{"compound": "Hf4Zr2TiCrN4", "space_group": "Imm2", "method": "HISS", "cell volume V (Z = 2) [Å³]": 351.9}
{"compound": "In2Al3Sb2As3", "space_group": "R3m", "method": "MACE-MPA-0 (machine-learned potential)", "cell volume V (hexagonal axes) [Å³]": 842.3, "number of atoms in the cell": 30, "volume per atom [Å³]": 28.08}
{"compound": "AgInGa4S4Se4", "space_group": "P-42m", "method": "DFT-HSE06", "cell volume V [Å³]": 343.3, "number of atoms in the cell": 14}
{"compound": "La6CoZnIn2", "space_group": "R-3", "method": "DFT-r2SCAN", "cell volume V (hexagonal axes) [Å³]": 873.9, "number of formula units Z": 3, "volume per atom [Å³]": 29.13}
{"compound": "SnS2", "space_group": "I-42d", "method": "PBE+D3", "cell volume V [Å³]": 329.5, "number of formula units Z": 4, "volume per atom [Å³]": 27.46}
{"compound": "MgBeZn2Te4", "space_group": "P3m1", "method": "DFT-HSE06", "cell volume V [Å³]": 227.3, "number of atoms in the cell": 8}
{"compound": "Rb2LiIrBr6", "space_group": "P-3m1", "method": "r2SCAN+SOC", "cell volume V [Å³]": 305.6, "number of atoms in the cell": 10, "volume per atom [Å³]": 30.56}
{"compound": "CsTlZnF6", "space_group": "Imma", "method": "DFT-r2SCAN", "cell volume V (36 atoms) [Å³]": 646.2}
{"compound": "IrCu3Al3", "space_group": "R3m", "method": "PET-MAD-S 1.6 (machine-learned potential)", "cell volume V (hexagonal axes) [Å³]": 286.4, "number of atoms in the cell": 21}
{"compound": "actinium oxyiodide", "space_group": "P4/nmm", "method": "r2SCAN+rVV10", "cell volume V (6 atoms) [Å³]": 167.0, "volume per atom [Å³]": 27.84}
{"compound": "La8In", "space_group": "C2/m", "method": "DFT-r2SCAN", "cell volume V [Å³]": 629.3, "number of formula units Z": 2}
{"compound": "Dy3Sc2S7", "space_group": "C2/m", "method": "DFT-r2SCAN", "cell volume V (Z = 2) [Å³]": 508.1, "volume per atom [Å³]": 21.17}